Calculations on Ti2RuNiAl2 [P-6m2] with DFT (r2SCAN) yield a unit cell volume of 85.65 Å³ and a number of formula units Z of 1. Calculations on Mg5Ni3Ta4O18 [P3] with r2SCAN+U yield a unit cell volume of 321.0 Å³, a number of atoms in the cell of 30 and a volume per atom of 10.70 Å³. With DFT-PBE, we obtain for Pb2CoReO6 [I4/m, no. 87] a unit cell volume (Z = 2) of 256.3 Å³ and a volume per atom of 12.81 Å³. With DFT (LDA), we obtain for α-NiS a unit cell volume of 50.13 Å³ and a number of atoms in the cell of 4. Calculations on LaThB2C2 [P2/m] with DFT (r2SCAN) yield a unit cell volume (Z = 2) of 192.7 Å³. With PET-OMat-S (machine-learned potential), we obtain for MgSc4C2S [P-6m2, no. 187] a unit cell volume of 141.1 Å³ and a number of formula units Z of 1. Calculations on Cu3In2 [P-3m1, no. 164] with SevenNet-0 (machine-learned potential) yield a unit cell volume of 85.66 Å³, a number of formula units Z of 1 and a volume per atom of 17.13 Å³. With DFT-PBE, we obtain for SiGe5P8 [Pm, no. 6] a unit cell volume of 326.5 Å³ and a number of formula units Z of 1. With DFT-PBE, we obtain for ordered Ba0.5Sr0.5F2 [P4/mmm, no. 123] a unit cell volume (6 atoms) of 111.0 Å³. With CHGNet 0.3.0 (machine-learned potential), we obtain for TiVO4 [I-4m2, no. 119] a unit cell volume of 139.8 Å³, a number of formula units Z of 2 and a volume per atom of 11.65 Å³. Calculations on Sr3Mg2CdZn3Sb6 [P3m1, no. 156] with DFT (r2SCAN) yield a unit cell volume of 433.2 Å³ and a number of formula units Z of 1. With r2SCAN+rVV10, we obtain for CdC6I2 [R-3m, no. 166] a unit cell volume (hexagonal axes, Z = 3) of 498.4 Å³ and a volume per atom of 18.46 Å³.